First-principles data

Li$_{3}$NiAl$_{2}$O$_{6}$ [P-1, No. 2]
functional: r2SCAN+U
formation energy: -2.53 eV per atom

Ni$_{2}$NbIn [Fm-3m, No. 225]
functional: r2SCAN
formation energy: -0.20 eV per atom

Mn3Co2Pt3Ni4 [P2/m]
functional: PBEsol
formation energy: -0.05 eV per atom

BaPtZn [P63/mmc]
functional: r2SCAN+SOC
formation energy: -0.70 eV per atom

Li2Sr9Zn4O14 [C2/m]
functional: HSE06
formation energy: -2.29 eV per atom

ZrRuSi [Pnma, No. 62]
functional: PET-OMat-S (machine-learned potential)
formation energy: -0.92 eV per atom

Ba$_{4}$SbSe$_{2}$Br [I4/mmm, No. 139]
functional: r2SCAN+rVV10
formation energy: -2.08 eV per atom

Pd$_{8}$Zn$_{2}$Se [P4/mmm, No. 123]
functional: r2SCAN
formation energy: -0.33 eV per atom